First-principles data

[DFT (r2SCAN)] triclinic rubidium lead oxide (Rb2Pb4O7) (space group P-1, no. 2), (1-10) facet: surface energy = 0.47 J/m²
[DFT (r2SCAN)] monoclinic nickel copper boride (Ni2CuB) (space group C2/m, no. 12) (remark: metallic, and in good metals electrons carry most of the heat): bulk over shear modulus = 2.89, longitudinal sound speed = 6.04 km/s, transverse sound speed = 2.94 km/s, mean sound speed = 3.30 km/s, Debye temperature = 464 K, minimum lattice thermal conductivity = 1.5 W/(m K)
[r2SCAN+rVV10] trigonal cesium palladium scandium chloride (CsPdScCl6) (space group P312, no. 149): energy above hull = 77 meV/atom, cohesive energy = 3.78 eV/atom, density = 2.93 g/cm³
[DFT (LDA)] L12 Ni3Ge (space group Pm-3m): volume = 10.6 Å³ per atom
[DFT (r2SCAN)] orthorhombic ordered Ba0.5Sr0.5Ga (space group Amm2, no. 38): field gradient Vzz (Ba) = 4.32 ×10²¹ V/m², field gradient's asymmetry (Ba) = 0.48, quadrupole coupling size (Ba) = 24.7 MHz, highest NQR line (Ba) = 12.8 MHz, field gradient Vzz (Sr) = 2.38 ×10²¹ V/m², field gradient's asymmetry (Sr) = 0.14
[r2SCAN+U+rVV10] monoclinic manganese vanadium chloride (MnV5Cl12) (space group C2/m, no. 12) (remark: without scattering by spins): lattice thermal conductivity along a at 300 K by the Boltzmann equation in r2SCAN+U = 12.11 W/(m K), lattice thermal conductivity along b at 300 K by the Boltzmann equation in r2SCAN+U = 10.14 W/(m K), lattice thermal conductivity along c at 300 K by the Boltzmann equation in r2SCAN+U = 1.39 W/(m K), mean lattice thermal conductivity with one isotope of each element at 300 K by the Boltzmann equation in r2SCAN+U = 7.87 W/(m K), lattice thermal conductivity in its best direction at 300 K by the Boltzmann equation in r2SCAN+U = 12.11 W/(m K)
[DFT (r2SCAN)] hexagonal Sc3NiIn intermetallic (space group P6_3/mmc, no. 194): states at the Fermi level = 0.50 per eV per atom
[DFT (r2SCAN)] rhombohedral Ti3Co4Zn intermetallic (space group R-3m, no. 166): magnetisation = 0.23 T, spin polarisation at Fermi level = 96 %
[DFT (r2SCAN)] tetragonal Li2Mg2NiIrSn2 (space group P-4m2, no. 115): absorption of a small sphere in water (400 to 700 nm) = 22 μm²/μm³, absorption of a small sphere in water (700 to 1350 nm) = 9.8 μm²/μm³
[r2SCAN+rVV10] tetragonal W2B (101) grown on cubic ZnTe (110): shortest distance across = 2.11 Å, interface dipole = 0.05 eV
[HLE16] cubic Ag4TeO4S (space group P2_13, no. 198), under an applied pressure of 5 GPa: calculated smallest direct gap = 1.954 eV
[DFT (r2SCAN)] K2Cu4Am4S9 (space group C2/m): electrons per atom (filled shells, K 3p) = 6.0, band centre from the Fermi level (filled shells, K 3p) = -14.08 eV, electrons per atom (filled shells, Cu 3d) = 9.7, band centre from the Fermi level (filled shells, Cu 3d) = -2.33 eV, electrons per atom (filled shells, Am 6d) = 2.1, electrons per atom (filled shells, Am 5f) = 6.5
[DFT (r2SCAN)] monoclinic CaCuZn intermetallic (space group C2/m, no. 12): interband ε2 (3 eV) = 6.2, interband ε2 (5 eV) = 3.4
[r2SCAN+rVV10 shifted to the HSE06 gap] AuSbS2 (space group C2/c): calculated onset above band gap = 0.63 eV, onset of direct absorption at 10 per μm = 2.88 eV, direct absorption at 589 nm = 0.40 per μm, efficiency of an ideal solar cell 0.5 μm thick by direct absorption = 14.6 %
[DFT (PBEsol)] trigonal cesium yttrium cadmium chloride (CsYCdCl6) (space group P312, no. 149): calculated smallest direct gap = 4.135 eV
[r2SCAN + SOC] triclinic C14H13BrF4N2O (space group P-1, no. 2): valence spin splitting = 0.00 meV, valence spin splitting coefficient α = 0.00 eV Å, conduction spin splitting = 0.00 meV, conduction spin splitting coefficient α = 0.00 eV Å